Computed values

formula  space group  case  method  band gap by G0W0 from HSE06 [eV]  least direct gap within one spin by G0W0 from HSE06 [eV]  splitting of the conduction edge between the spins by G0W0 from HSE06 [eV]  splitting of the valence edge between the spins by G0W0 from HSE06 [eV]
CaCoF6  R-3, #148  start: HSE06  G0W0@HSE06  5.02  5.19  1.04  0.61